When Al1 C3 Ta2 Ti2 (10-11) (P6<sub>3</sub>mc, #186) is calculated with r2SCAN, the surface energy is 2.38 J/m2.